We ran r²SCAN+U on monoclinic copper(II) selenate (CuSeO$_4$) (space group C2/c) and found that its net moment is 1.00 μB/formula unit.